Simulation summary

| formula | space group | theory | superconducting temperature by anisotropic Eliashberg theory [K] |
|---|---|---|---|
| BaPd3Ge | Imma | anisotropic Eliashberg theory in PBEsol | 0.1 |